At the r2SCAN level, Cu1 Nb1 Si2 [P4/nmm] shows an electron–phonon mass-enhancement parameter λ of 0.13, a percentage of the electron-phonon coupling constant λ from the three lowest branches of 13 %, a superconducting T_c of 0.00 K, a T_c (anisotropic) of 0.00 K, an electronic specific heat coefficient γ including electron-phonon enhancement of 1.8 mJ/(K² mol of formula units) and a sum of the spin-up and spin-down DOS at the Fermi energy of 0.17 per eV per atom.